Crystal & Symmetry & Theory & Remark & Result & expt. \\
\hline
CaBiO3 & R3 & r2SCAN meta-GGA & - & ΔE_hull 0.0 meV/atom; energy of cohesion 4.59 eV per atom; density ρ 6.66 g/cc; formation energy per atom including spin-orbit coupling -1.923 eV per atom & - \\
Na4AgBr5 & R-3m & r2SCAN+rVV10 & - & ΔE_hull 6 meV/atom; energy of cohesion 3.03 eV per atom; density ρ 3.95 g/cc & - \\
Na2In2SeS3 & C2 & r2SCAN+rVV10 & - & ΔE_hull 62 meV/atom; energy of cohesion 3.47 eV per atom; density ρ 3.53 g/cc & - \\
Cs2KNpO5 & Immm & r2SCAN meta-GGA & - & ΔE_hull 29 meV/atom; energy of cohesion 4.68 eV per atom; density ρ 5.45 g/cc; formation energy per atom including spin-orbit coupling -2.412 eV per atom & - \\
NdBrCl2 & P2_1/m & r2SCAN+rVV10 & 4f levels left out & ΔE_hull 0.0 meV/atom; density ρ 4.63 g/cc & - \\
Cu3Cr(PO4)4 & Pm & r2SCAN meta-GGA & - & ΔE_hull 92 meV/atom; energy of cohesion 4.86 eV per atom; density ρ 3.62 g/cc & - \\
Cr3RhS6 & R-3 & r2SCAN meta-GGA & - & ΔE_hull 30 meV/atom; energy of cohesion 4.27 eV per atom; density ρ 4.38 g/cc & - \\
Sc2AlF9 & P-3m1 & r2SCAN meta-GGA & - & ΔE_hull 6 meV/atom; energy of cohesion 5.75 eV per atom; density ρ 2.72 g/cc & - \\
SrLaAsS & R3m & r2SCAN+rVV10 & - & ΔE_hull 75 meV/atom; energy of cohesion 5.16 eV per atom; density ρ 4.83 g/cc & - \\
InO(OH) & Pmn21 & r2SCAN meta-GGA & - & ΔE_hull 0.0 meV/atom; energy of cohesion 4.18 eV per atom; density ρ 6.12 g/cc & density = 6.25 g/cm³ (X-ray density) \\
CsNaTeCl6 & P312 & r2SCAN+rVV10 & - & ΔE_hull 59 meV/atom; energy of cohesion 2.81 eV per atom; density ρ 2.62 g/cc; formation energy per atom including spin-orbit coupling -1.442 eV per atom & - \\
Ba2YF7 & Pnma & r2SCAN meta-GGA & - & ΔE_hull 113 meV/atom; energy of cohesion 5.66 eV per atom; density ρ 4.15 g/cc & - \\
KPI4 & C2 & r2SCAN+rVV10 & - & ΔE_hull 64 meV/atom; energy of cohesion 2.26 eV per atom; density ρ 3.94 g/cc; formation energy per atom including spin-orbit coupling -0.535 eV per atom & - \\
Dy5V2O12 & P-1 & r2SCAN+U & 4f levels left out & ΔE_hull 8 meV/atom; density ρ 7.63 g/cc; net non-4f magnetic moment 0.00 μB per formula unit & - \\
K2Cu2PuSe4 & C2/m & r2SCAN+rVV10 & - & ΔE_hull 0.0 meV/atom; energy of cohesion 3.93 eV per atom; density ρ 5.77 g/cc; formation energy per atom including spin-orbit coupling -1.196 eV per atom & - \\
RbNaCeCl6 & P-31c & r2SCAN+rVV10 & - & ΔE_hull 25 meV/atom; energy of cohesion 3.85 eV per atom; density ρ 2.61 g/cc & - \\
Na3Pb2NbS6 & C2/m & r2SCAN meta-GGA & - & ΔE_hull 18 meV/atom; energy of cohesion 3.84 eV per atom; density ρ 4.65 g/cc; formation energy per atom including spin-orbit coupling -1.046 eV per atom & - \\
Ba4Cr2NbS9 & P321 & r2SCAN meta-GGA & - & ΔE_hull 0.0 meV/atom; energy of cohesion 4.83 eV per atom; density ρ 4.43 g/cc & - \\
Cs2RhBr2F4 & I4/mmm & r2SCAN+rVV10 & - & ΔE_hull 34 meV/atom; energy of cohesion 3.59 eV per atom; density ρ 4.78 g/cc & - \\
Ba3Bi2 & I-42d & r2SCAN+rVV10 & - & ΔE_hull 0.0 meV/atom; energy of cohesion 3.53 eV per atom; density ρ 6.08 g/cc; formation energy per atom including spin-orbit coupling -1.165 eV per atom & - \\
C13H13ClO5 & C2 & r2SCAN+rVV10 & - & ΔE_hull 221 meV/atom; energy of cohesion 4.92 eV per atom; density ρ 1.55 g/cc & - \\
TeSe5 & C2 & r2SCAN+rVV10 & - & ΔE_hull 1 meV/atom; energy of cohesion 2.67 eV per atom; density ρ 5.18 g/cc; formation energy per atom including spin-orbit coupling -0.006 eV per atom & - \\
Ba3MgRuIrO9 & P-3m1 & r2SCAN meta-GGA & - & ΔE_hull 3 meV/atom; energy of cohesion 5.36 eV per atom; density ρ 7.07 g/cc; formation energy per atom including spin-orbit coupling -2.251 eV per atom & - \\
FeSc2SnO6 & P1 & r2SCAN+U & - & ΔE_hull 44 meV/atom; density ρ 5.11 g/cc; formation energy per atom including spin-orbit coupling -2.806 eV per atom & - \\
Li4Tm3ScSe8 & R-3m & r2SCAN meta-GGA & - & ΔE_hull 4 meV/atom; density ρ 5.72 g/cc & - \\
C4H10N12O8 & C2/c & r2SCAN+rVV10 & - & ΔE_hull 565 meV/atom; energy of cohesion 4.10 eV per atom; density ρ 1.80 g/cc & - \\
TlAc2AgS4 & Cmcm & r2SCAN+rVV10 & - & ΔE_hull 66 meV/atom; energy of cohesion 4.85 eV per atom; density ρ 6.47 g/cc; formation energy per atom including spin-orbit coupling -1.635 eV per atom & - \\
KHg2PdBr8 & P-1 & r2SCAN+rVV10 & - & ΔE_hull 47 meV/atom; energy of cohesion 2.25 eV per atom; density ρ 5.51 g/cc; formation energy per atom including spin-orbit coupling -0.687 eV per atom & - \\
PuTcF7 & P21 & r2SCAN+U & - & ΔE_hull 0.0 meV/atom; density ρ 5.57 g/cc & - \\
Tb4OsBr4 & C2/c & r2SCAN+rVV10 & 4f levels left out & ΔE_hull 0.0 meV/atom; density ρ 7.44 g/cc; formation energy per atom including spin-orbit coupling -1.487 eV per atom & - \\
KNaNp2Br8 & P-1 & r2SCAN+U & - & ΔE_hull 57 meV/atom; density ρ 4.39 g/cc & - \\
CrTiF6 & P-1 & r2SCAN+U & - & ΔE_hull 0.0 meV/atom; density ρ 3.55 g/cc & - \\